Crystal, Symmetry, Functional, V/N [Å³ per atom]
Y6Ge2As3Te, "C2/m, no. 12", r2SCAN+rVV10, 25.4